Computed values

## HfNiCuAl (No. 186)
r²SCAN results
absolute value of eQV_zz/h at the nickel nucleus: 0.993 MHz
highest-frequency Ni NQR line: 0.497 MHz
Cu-site Vzz: -0.91 ×10²¹ V/m²
EFG asymmetry (Cu): 0.00
absolute value of eQV_zz/h at the copper nucleus: 4.83 MHz
highest-frequency Cu NQR line: 2.41 MHz

## FeCuAs2O6 (No. 146)
PET-OMat-S (machine-learned potential) results
lowest optical phonon frequency at Γ (imaginary shown as negative): 52.34 cm-1

## YIr2Sn2 (No. 129)
r²SCAN results
unscreened Drude plasma energy: 3.73 eV
smallest principal value of unscreened ħω_p: 2.50 eV
lowest plasmon energy: 16.95 eV
solar absorptance of an opaque sample: 45 %
luminous transmittance of a 10 nm thick film: 29 %
width of the hyperbolic frequency range: 0.00 eV

## ScCoIrB2 (No. 119)
r²SCAN results
absolute value of eQV_zz/h at the cobalt nucleus: 25.7 MHz
highest-frequency Co NQR line: 5.50 MHz
B-site Vzz: -0.26 ×10²¹ V/m²
absolute value of eQV_zz/h at the boron nucleus: 0.258 MHz
highest-frequency B NQR line: 0.134 MHz